DFT results

Crystal; Space group; Method; Remark; Result
GdAg₃Br₆; C2; r2SCAN+rVV10; -; "volume of the unit cell 558.8 Å³; number of formula units Z 2"
Ge₃SiO₈; P2/m; DFT (PBEsol); -; "cell volume 108.2 Å³; number of formula units Z 1"
SeS₂ (selenium disulfide); P6₃/mmc; rev-vdW-DF2; -; "unit-cell volume 125.5 Å³; number of atoms in the cell 6"
LiLaSTe; P3m1; DFT (PBEsol); -; "volume of the conventional unit cell (4 atoms) 114.1 Å³; volume per atom 28.52 Å³"
CdZn3SeS2Te; Cm; r2SCANh; -; "volume of the unit cell 381.8 Å³; number of formula units Z 2"
ScPt5Sb; P4/mmm; rMS-RPBEl; -; "volume of the unit cell 119.9 Å³; number of atoms in the cell 7; volume per atom 17.13 Å³"
ordered Hf₀.₅Ti₀.₅N; P4/mmm; DFT-LDA; -; "cell volume (4 atoms) 40.98 Å³; volume per atom 10.25 Å³"
RbZn₄As₃; P4/mmm; r2SCAN meta-GGA; -; cell volume (8 atoms) 179.4 Å³
ordered K₀.₅Na₀.₅InSi; P4mm; vdW-DF2; -; "conventional cell volume 180.8 Å³; number of atoms in the cell 6; volume per atom 30.14 Å³"
KLuO₂; R3̄m; r2SCAN+rVV10; -; "conventional cell volume (hexagonal axes) 181.0 Å³; number of formula units Z 3; volume per atom 15.08 Å³"
CaMgAg₅; I4̄m2; HSE06 hybrid DFT; -; "unit-cell volume 285.3 Å³; number of formula units Z 2"
CuAu-ordered AlGaAs₂; P4̄m2; PET-MAD-S 1.6 (machine-learned potential); -; "unit cell volume 91.54 Å³; number of formula units Z 1"
PbSn4S5; C2/m; DFT (PBEsol); -; "unit cell volume 481.1 Å³; number of atoms in the cell 20"
TaMoB2; C2; DFT (PBEsol); -; "conventional cell volume 84.96 Å³; number of atoms in the cell 8"
Na₂YAgBr₆; Fm3̄m; DFT (PBE); -; "unit cell volume 1402 Å³; number of formula units Z 4"
Bi₂O₃ (bismuth oxide); R3m; vdW-DF2; doubtful: it relaxed to a cell whose proportions differ from the given one's by over 8%; "unit cell volume (hexagonal axes) 325.6 Å³; number of atoms in the cell 15"
RuPdAlGa; Pmmm; TPSS; -; volume of the conventional unit cell (Z = 1) 55.10 Å³
CaNiO₂; P4/mmm; rMS-RPBEl; -; "conventional cell volume 47.22 Å³; number of atoms in the cell 4"
Ni2PbO4; Fd-3m; PBEsol+U; -; "cell volume (Z = 8) 639.8 Å³; volume per atom 11.42 Å³"
LiHS (lithium hydrosulfide); Ama2; DFT (PBEsol); -; "volume of the unit cell (12 atoms) 182.6 Å³; volume per atom 15.21 Å³"
TmSc; P6̄m2; DFT (PBE); -; unit cell volume (Z = 1) 56.21 Å³
In5P2As2Sb; Cm; r2SCAN meta-GGA; -; "cell volume 571.1 Å³; number of atoms in the cell 20; volume per atom 28.55 Å³"
Sr2HfTiO6; Amm2; PET-OMat-S+D3(BJ) (machine-learned potential); -; cell volume V (20 atoms) 263.0 Å³
Cs₂Se₃; Cmc2₁; DFT (PBE); -; "cell volume V 815.9 Å³; number of atoms in the cell 20"
RaInIO₆; P312; r2SCAN meta-GGA; -; "volume of the unit cell 151.3 Å³; number of formula units Z 1; volume per atom 16.81 Å³"
L21 MnCo₂Al; -; SevenNet-l3i5 (machine-learned potential); -; "conventional cell volume 185.1 Å³; number of atoms in the cell 16"
Pb₉As₄S₁₅; R3m; r2SCAN+rVV10; -; "unit-cell volume (hexagonal axes) 2135 Å³; number of atoms in the cell 84"
NbRu4Al3; Cmmm; DFT (PBEsol); -; "unit cell volume 440.3 Å³; number of formula units Z 4"
Pd₆Au₅Al; Immm; r2SCAN meta-GGA; -; "unit cell volume 382.1 Å³; number of formula units Z 2"
Ba₄Sc₂TaSnO₁₂; I4/mmm; r2SCAN meta-GGA; -; "unit cell volume 566.8 Å³; number of atoms in the cell 40"
Y₄Hf₃N₈; P4₁32; HSE06 hybrid DFT; -; "unit cell volume 840.0 Å³; number of atoms in the cell 60"
tetragonal strontium titanate; I4/mcm; WC; -; "cell volume V (20 atoms) 236.9 Å³; volume per atom 11.85 Å³"